DFT results

BiSb3Te6 in Cm by r2SCAN+rVV10 (remark: doubtful: it includes the strain energy of another functional's geometry) => energy of mixing from Bi2Te3 and Sb2Te3 in the R3m structure 1.269 meV/atom